Formula	Space group	Theory	Result
cubic NdFe4P12	Im-3, #204	r2SCAN	plasma frequency 1.59 eV; rms Fermi velocity 1.72 ×10⁵ m/s; resistivity times mean free path 38.9 ×10⁻¹⁶ Ω m²
monoclinic SrCu3Sn2	C2/m, #12	r2SCAN	plasma frequency 4.16 eV; rms Fermi velocity 6.15 ×10⁵ m/s; resistivity times mean free path 18.6 ×10⁻¹⁶ Ω m²; lowest plasma frequency 2.54 eV; highest plasma frequency 5.81 eV; resistivity times mean free path along best axis 9.99 ×10⁻¹⁶ Ω m²
orthorhombic Y2Rh2ZnAl	Ibam, #72	r2SCAN	plasma frequency 3.70 eV; rms Fermi velocity 4.15 ×10⁵ m/s; resistivity times mean free path 15.9 ×10⁻¹⁶ Ω m²; lowest plasma frequency 2.63 eV; highest plasma frequency 4.26 eV; resistivity times mean free path along best axis 12.1 ×10⁻¹⁶ Ω m²
inverse Heusler Mn2NiGa	F-43m, #216	r2SCAN	plasma frequency 4.29 eV; rms Fermi velocity 4.31 ×10⁵ m/s; resistivity times mean free path 12.0 ×10⁻¹⁶ Ω m²; spin polarisation of current -25 %
monoclinic Ag5SbO4	C2/m, #12	r2SCAN	plasma frequency 2.91 eV; rms Fermi velocity 6.11 ×10⁵ m/s; resistivity times mean free path 36.4 ×10⁻¹⁶ Ω m²; lowest plasma frequency 1.70 eV; highest plasma frequency 4.02 eV; resistivity times mean free path along best axis 19.8 ×10⁻¹⁶ Ω m²
orthorhombic Y2Zn2Si3	Cmcm, #63	r2SCAN	plasma frequency 2.16 eV; rms Fermi velocity 4.72 ×10⁵ m/s; resistivity times mean free path 53.6 ×10⁻¹⁶ Ω m²; lowest plasma frequency 1.90 eV; highest plasma frequency 2.37 eV; resistivity times mean free path along best axis 44.2 ×10⁻¹⁶ Ω m²
orthorhombic Cu2ZrSi	Cmcm, #63	r2SCAN	plasma frequency 3.37 eV; rms Fermi velocity 4.32 ×10⁵ m/s; resistivity times mean free path 20.4 ×10⁻¹⁶ Ω m²; lowest plasma frequency 2.92 eV; highest plasma frequency 3.86 eV; resistivity times mean free path along best axis 16.2 ×10⁻¹⁶ Ω m²
monoclinic LaRhZn	C2/m, #12	r2SCAN	plasma frequency 4.15 eV; rms Fermi velocity 4.97 ×10⁵ m/s; resistivity times mean free path 15.1 ×10⁻¹⁶ Ω m²; lowest plasma frequency 3.55 eV; highest plasma frequency 4.91 eV; resistivity times mean free path along best axis 11.2 ×10⁻¹⁶ Ω m²
HfMo2	Fd-3m	r2SCAN	plasma frequency 5.13 eV; rms Fermi velocity 6.14 ×10⁵ m/s; resistivity times mean free path 12.1 ×10⁻¹⁶ Ω m²
La2Rh2Zn	Immm	r2SCAN	plasma frequency 4.08 eV; rms Fermi velocity 4.26 ×10⁵ m/s; resistivity times mean free path 13.7 ×10⁻¹⁶ Ω m²; lowest plasma frequency 3.74 eV; highest plasma frequency 4.68 eV; resistivity times mean free path along best axis 10.5 ×10⁻¹⁶ Ω m²
orthorhombic Ti5Ge2Si2	Cmce, #64	r2SCAN	plasma frequency 2.48 eV; rms Fermi velocity 2.34 ×10⁵ m/s; resistivity times mean free path 20.3 ×10⁻¹⁶ Ω m²; lowest plasma frequency 2.23 eV; highest plasma frequency 2.64 eV; resistivity times mean free path along best axis 18.2 ×10⁻¹⁶ Ω m²
rhombohedral Mn3Sn2Se2	R-3m, #166	r2SCAN	plasma frequency 3.57 eV; rms Fermi velocity 4.85 ×10⁵ m/s; resistivity times mean free path 20.7 ×10⁻¹⁶ Ω m²; lowest plasma frequency 2.90 eV; highest plasma frequency 3.86 eV; resistivity times mean free path along best axis 18.2 ×10⁻¹⁶ Ω m²
tetragonal Ca2Zn4Ge3Si	P-4m2, #115	r2SCAN	plasma frequency 5.02 eV; rms Fermi velocity 10.1 ×10⁵ m/s; resistivity times mean free path 21.8 ×10⁻¹⁶ Ω m²; lowest plasma frequency 1.63 eV; highest plasma frequency 6.04 eV; resistivity times mean free path along best axis 15.5 ×10⁻¹⁶ Ω m²
rhombohedral La2PdAl6Si4	R-3m, #166	r2SCAN	plasma frequency 3.57 eV; rms Fermi velocity 6.40 ×10⁵ m/s; resistivity times mean free path 25.7 ×10⁻¹⁶ Ω m²; lowest plasma frequency 1.97 eV; highest plasma frequency 4.15 eV; resistivity times mean free path along best axis 19.4 ×10⁻¹⁶ Ω m²
Sc4CoAl	F-43m	r2SCAN	plasma frequency 1.11 eV; rms Fermi velocity 1.12 ×10⁵ m/s; resistivity times mean free path 53.2 ×10⁻¹⁶ Ω m²; spin polarisation of current 7 %
orthorhombic Y2Ni3	Cmce, #64	r2SCAN	plasma frequency 2.63 eV; rms Fermi velocity 2.73 ×10⁵ m/s; resistivity times mean free path 20.7 ×10⁻¹⁶ Ω m²; lowest plasma frequency 2.51 eV; highest plasma frequency 2.80 eV; resistivity times mean free path along best axis 17.3 ×10⁻¹⁶ Ω m²
SrCaMg2Sn2	P3m1	r2SCAN	plasma frequency 1.14 eV; rms Fermi velocity 4.28 ×10⁵ m/s; resistivity times mean free path 169 ×10⁻¹⁶ Ω m²; lowest plasma frequency 1.12 eV; highest plasma frequency 1.15 eV; resistivity times mean free path along best axis 165 ×10⁻¹⁶ Ω m²
tetragonal Ti5NbZn4	P4/mmm, #123	r2SCAN	plasma frequency 2.15 eV; rms Fermi velocity 2.38 ×10⁵ m/s; resistivity times mean free path 27.1 ×10⁻¹⁶ Ω m²; lowest plasma frequency 1.18 eV; highest plasma frequency 2.49 eV; resistivity times mean free path along best axis 20.5 ×10⁻¹⁶ Ω m²
tetragonal Pd5SnP	P4/mmm, #123	r2SCAN	plasma frequency 4.61 eV; rms Fermi velocity 5.36 ×10⁵ m/s; resistivity times mean free path 14.2 ×10⁻¹⁶ Ω m²; lowest plasma frequency 4.46 eV; highest plasma frequency 4.89 eV; resistivity times mean free path along best axis 14.1 ×10⁻¹⁶ Ω m²
Mg3Pt12Ge	P4/mmm	r2SCAN	plasma frequency 4.51 eV; rms Fermi velocity 3.78 ×10⁵ m/s; resistivity times mean free path 10.0 ×10⁻¹⁶ Ω m²; lowest plasma frequency 3.69 eV; highest plasma frequency 4.87 eV; resistivity times mean free path along best axis 8.68 ×10⁻¹⁶ Ω m²
monoclinic Er3FeSi3	C2/m, #12	r2SCAN	plasma frequency 1.27 eV; rms Fermi velocity 1.59 ×10⁵ m/s; resistivity times mean free path 53.5 ×10⁻¹⁶ Ω m²; lowest plasma frequency 1.05 eV; highest plasma frequency 1.45 eV; resistivity times mean free path along best axis 41.8 ×10⁻¹⁶ Ω m²
monoclinic Ac4AgO7	C2/m, #12	r2SCAN	plasma frequency 1.86 eV; rms Fermi velocity 6.65 ×10⁵ m/s; resistivity times mean free path 93.7 ×10⁻¹⁶ Ω m²; lowest plasma frequency 0.04 eV; highest plasma frequency 3.21 eV; resistivity times mean free path along best axis 31.5 ×10⁻¹⁶ Ω m²
cubic SrScMg4	F-43m, #216	r2SCAN	plasma frequency 3.56 eV; rms Fermi velocity 4.35 ×10⁵ m/s; resistivity times mean free path 17.5 ×10⁻¹⁶ Ω m²
tetragonal Pd15AgBi4	P4/mmm, #123	r2SCAN	plasma frequency 2.27 eV; rms Fermi velocity 3.41 ×10⁵ m/s; resistivity times mean free path 36.2 ×10⁻¹⁶ Ω m²; lowest plasma frequency 1.72 eV; highest plasma frequency 2.50 eV; resistivity times mean free path along best axis 30.1 ×10⁻¹⁶ Ω m²
tetragonal MgPd3Al2	P4/mmm, #123	r2SCAN	plasma frequency 6.94 eV; rms Fermi velocity 9.18 ×10⁵ m/s; resistivity times mean free path 9.73 ×10⁻¹⁶ Ω m²; lowest plasma frequency 6.16 eV; highest plasma frequency 7.29 eV; resistivity times mean free path along best axis 8.52 ×10⁻¹⁶ Ω m²
monoclinic BaPdAu11	C2/m, #12	r2SCAN	plasma frequency 4.71 eV; rms Fermi velocity 7.86 ×10⁵ m/s; resistivity times mean free path 18.4 ×10⁻¹⁶ Ω m²; lowest plasma frequency 3.74 eV; highest plasma frequency 5.19 eV; resistivity times mean free path along best axis 15.9 ×10⁻¹⁶ Ω m²
hexagonal Sr2IrGa3	P6_3/mmc, #194	r2SCAN	plasma frequency 3.53 eV; rms Fermi velocity 4.85 ×10⁵ m/s; resistivity times mean free path 20.0 ×10⁻¹⁶ Ω m²; lowest plasma frequency 2.93 eV; highest plasma frequency 3.80 eV; resistivity times mean free path along best axis 17.2 ×10⁻¹⁶ Ω m²
CoAl2	P4/mmm	r2SCAN	plasma frequency 5.88 eV; rms Fermi velocity 6.45 ×10⁵ m/s; resistivity times mean free path 11.1 ×10⁻¹⁶ Ω m²; lowest plasma frequency 4.72 eV; highest plasma frequency 6.39 eV; resistivity times mean free path along best axis 9.46 ×10⁻¹⁶ Ω m²
La4O	Pm-3m	r²SCAN+rVV10	plasma frequency 4.76 eV; rms Fermi velocity 4.75 ×10⁵ m/s; resistivity times mean free path 11.1 ×10⁻¹⁶ Ω m²; spin polarisation of current -2 %
Ca4Rh2Zn3	C2/m	r2SCAN	plasma frequency 3.32 eV; rms Fermi velocity 4.44 ×10⁵ m/s; resistivity times mean free path 21.2 ×10⁻¹⁶ Ω m²; lowest plasma frequency 2.74 eV; highest plasma frequency 3.72 eV; resistivity times mean free path along best axis 17.4 ×10⁻¹⁶ Ω m²
trigonal Mg2Rh3Te	P-3m1, #164	r2SCAN	plasma frequency 3.45 eV; rms Fermi velocity 3.68 ×10⁵ m/s; resistivity times mean free path 16.9 ×10⁻¹⁶ Ω m²; lowest plasma frequency 3.38 eV; highest plasma frequency 3.57 eV; resistivity times mean free path along best axis 16.4 ×10⁻¹⁶ Ω m²
tetragonal Ni9Al2Sn	P4/mmm, #123	r2SCAN	plasma frequency 3.17 eV; rms Fermi velocity 2.73 ×10⁵ m/s; resistivity times mean free path 17.0 ×10⁻¹⁶ Ω m²; lowest plasma frequency 2.84 eV; highest plasma frequency 3.32 eV; resistivity times mean free path along best axis 15.8 ×10⁻¹⁶ Ω m²